DFT results

At the DFT-r2SCAN level, LaFeAs2 in Pmma shows a mean energy of the filled arsenic 4s states measured from the Fermi level of -11.14 eV, an As 4p orbital occupancy per atom of 3.6 and a mean energy of the filled arsenic 4p states measured from the Fermi level of -3.34 eV.

According to DFT-r2SCAN, calcium silicon nitride (CaSiN2) in Pna21 has a me* of 2.30 m0.

According to r2SCAN+U shifted to the HSE06 gap, GaCrIrO6 in P42nm has a calculated optical absorption onset relative to Eg of 0.10 eV, a direct absorption onset at α = 10 μm⁻¹ of 1.09 eV, an α_dir(589 nm) of 40 per μm and an ideal solar conversion efficiency of a 0.5 micron thick PV cell without phonon-assisted absorption of 25.6 %.

At the DFT-r2SCAN level, Ba4SrTa3O12 in Im-3m shows a calculated band-gap energy (incl. SOC) of 0.00 eV.

According to DFT-r2SCAN, Eu2Au2Sn5 in P21/m has an avg. Bader vol. (Eu) of 20.8 Å^3, an avg. Bader vol. (Au) of 26.8 Å^3 and an avg. Bader vol. (Sn) of 26.7 Å^3.

At the DFT (LDA) level, ordered Ga0.4Al0.6P in R3m (+3.6% uniaxial strain along [11-20]) shows a calculated Eg^dir of 1.445 eV.

At the r2SCAN with HSE06 band edges level, the InGaAs2(001)/Ti2In5 interface (remark: this method failed its lab check) shows an EF − Ev at the interface of 0.60 eV.

At the r2SCAN+rVV10 level, BaAu2GeSe4 in I222 shows an elastic stiffness C11 of 79.4 GPa, an elastic stiffness C12 of 35.1 GPa, an elastic stiffness C13 of 20.4 GPa, an elastic stiffness C22 of 37.4 GPa, an elastic stiffness C23 of 25.4 GPa and an elastic stiffness C33 of 44.0 GPa.

According to r2SCAN+rVV10, C12H14Cl2O5S in P-1 has a me* of 3.60 m0.

At the DFT-r2SCAN level, La2TiPt4Si3 in P-4m2 shows a nearest-neighbour bond length d(Pt–Si) of 2.42 Å, a nearest-neighbour bond length d(Ti–Pt) of 2.54 Å and a nearest-neighbour bond length d(La–Pt) of 3.28 Å.

According to r2SCAN+U, BaMgTiF7 in P21/c has an electron mass 15° off the c-axis of 46 m0.

According to r2SCAN+rVV10, KLi2ScI6 in R3 has a Vzz(K) of 0.29 ×10²¹ V/m², an EFG asymmetry parameter η at the K site of 0.00, a magnitude of the K quadrupole coupling constant of 0.418 MHz, a highest-frequency K NQR line of 0.209 MHz and a Vzz(Sc) of 0.00 ×10²¹ V/m².

At the r2SCAN+rVV10 level, Sr5In2P6 in Pbam shows a band-gap shift per unit pressure of 10.6 meV/GPa, a calculated ∂Eg/∂(ln V) of -0.56 eV, a calculated slope of the minimum direct gap vs. ln(V/V0) of -0.56 eV and an incompressibility K of 53.2 GPa.

At the DFT-r2SCAN level, In2NpSbO8 in Cmmm shows a hole effective mass along the c axis of 16 m0 and a hole effective mass along the a axis of 20 m0.

At the DFT-r2SCAN level, Pd5AlGe in P4/mmm shows an absorptive part of the interband relative permittivity at 0.5 eV of 15, an absorptive part of the interband relative permittivity at 0.75 eV of 19, an absorptive part of the interband relative permittivity at 1 eV of 23, an absorptive part of the interband relative permittivity at 1.25 eV of 37, an absorptive part of the interband relative permittivity at 1.5 eV of 28 and an absorptive part of the interband relative permittivity at 2 eV of 29.

At the r2SCAN+rVV10 level, AgAuSn2Se4 in Fmm2 shows a PDOS(EF) of silver 4d orbitals per eV per atom of Ag of 0.020, a PDOS(EF) of gold 5d orbitals per eV per atom of Au of 0.080, a PDOS(EF) of tin 5s orbitals per eV per atom of Sn of 0.11, a PDOS(EF) of tin 5p orbitals per eV per atom of Sn of 0.12 and a PDOS(EF) of selenium 4p orbitals per eV per atom of Se of 0.15.